At the AMSET (on r2SCAN's bands) level, ordered ZnSe0.875S0.125 (P-42m, tetragonal) shows an electron drift mobility in the PV cell of 461.4 cm²/Vs and a μp in the cell of 37.3 cm²/Vs.

At the AMSET (on r2SCAN's bands) level, MgGaAlSnAs4 (I-4) shows an electron drift mobility in the PV cell of 1724.1 cm²/Vs and a μp in the cell of 165.6 cm²/Vs.